DFT results

KNaHgSn (P21/m) was studied in r²SCAN with spin-orbit coupling, where its E_inv (r2SCAN, negative for inverted bands) equals 0.21 eV.